Computed values

a-Ga40O60, substitutional phosphorus on the gallium site, mean over sites
functional: DFT-HSE06
remark: this method failed its lab check; a learned potential made the glass; only 2 of 6 sites gave a value
Anderson effective correlation energy U for the +1 charge state: -1.63 eV
Anderson effective correlation energy U for the 0 charge state: 2.73 eV

a-Ti33.33O66.67, nitrogen interstitial, mean over sites
functional: DFT-HSE06
remark: this method failed its lab check; a learned potential made the glass
Anderson effective correlation energy U for the 0 charge state: 0.57 eV
Anderson effective correlation energy U for the -1 charge state: 0.85 eV
Anderson effective correlation energy U for the -2 charge state: -1.55 eV

amorphous Y2O3, interstitial O, mean over sites
functional: DFT-HSE06
remark: this method failed its lab check; a learned potential made the glass
Anderson effective correlation energy U for the -1 charge state: -0.87 eV

a-Ta28.57O71.43, substitutional bromine on the oxygen site, mean over sites
functional: DFT-HSE06
remark: this method failed its lab check; a learned potential made the glass; only 3 of 6 sites gave a value
Anderson effective correlation energy U for the 0 charge state: -0.06 eV

a-Hf16.67Si16.67O66.67, hydrogen interstitial, mean over sites
functional: DFT-HSE06
remark: this method failed its lab check; a learned potential made the glass; only 6 of 12 sites gave a value
Anderson effective correlation energy U for the 0 charge state: -2.67 eV

a-Zr16.67Si16.67O66.67, oxygen monovacancy, mean over sites
functional: DFT-HSE06
remark: this method failed its lab check; a learned potential made the glass; only 3 of 6 sites gave a value
Anderson effective correlation energy U for the 0 charge state: 1.53 eV
Anderson effective correlation energy U for the -1 charge state: 0.31 eV